[r²SCAN] CoGa2Al6 in P-62m: formation energy per atom = -0.12 eV atom⁻¹